crystal & space group & functional & remark & result \\
\hline
Er$_3$AsS$_2$ & Immm, No. 71 & r2SCAN & - & cell volume V (Z = 2) 256.2 Å³ \\
Sc$_2$BiS$_4$ & C2/m, No. 12 & PET-OMat-S (machine-learned potential) & - & unit cell volume 342.8 Å³; number of atoms in the cell 14 \\
TiWS$_2$Te$_2$ & P3m1, No. 156 & rVV10 & - & cell volume 138.8 Å³; number of atoms in the cell 6 \\
bismuth diselenide & P-1, No. 2 & HSE06+D3 & doubtful & unit cell volume 177.7 Å³; number of atoms in the cell 6; volume per atom 29.62 Å³ \\
SrLaZnRuO6 & Pc & r2SCAN & - & conventional cell volume 247.6 Å³; number of formula units Z 2 \\
Er$_2$MgTe$_4$ & Fd-3m, No. 227 & r2SCAN+rVV10 & - & unit cell volume 1901 Å³; number of formula units Z 8 \\
Li$_2$CoNi$_6$Ga$_3$ & P-3m1, No. 164 & r2SCAN & - & unit cell volume (12 atoms) 135.5 Å³ \\
B$_4$P$_2$AsSb & R3m, No. 160 & GFN1-xTB (tight binding) & - & cell volume (hexagonal axes, 24 atoms) 320.5 Å³ \\
LiSr$_2$CuN$_2$ & Pmmm, No. 47 & r2SCAN+rVV10 & - & cell volume 105.3 Å³; number of atoms in the cell 6 \\
SrFeBi$_2$O$_6$ & R3, No. 146 & r2SCAN & - & conventional cell volume (hexagonal axes) 439.6 Å³; number of atoms in the cell 30 \\
KMnS$_2$ & C2/c, No. 15 & r2SCAN & - & unit cell volume 430.9 Å³; number of formula units Z 4 \\
In$_2$Al$_3$BN$_6$ & Cm, No. 8 & PET-MAD-S 1.6 (machine-learned potential) & - & unit-cell volume (24 atoms) 267.8 Å³ \\
dicalcium ferrite & Ima2, No. 46 & r2SCAN+rVV10 & - & unit-cell volume 439.6 Å³; number of atoms in the cell 36; volume per atom 12.21 Å³ \\
Cu2Hg2SnO5 & C2/c & r2SCAN+rVV10 & - & unit-cell volume (80 atoms) 1098 Å³; volume per atom 13.72 Å³ \\
AgCuO$_2$ & Pmna, No. 53 & PBE & - & volume of the unit cell 104.1 Å³; number of formula units Z 2 \\
C$_4$S$_4$F$_6$ & P-1, No. 2 & r2SCAN+D4 & - & unit cell volume (Z = 1) 225.1 Å³ \\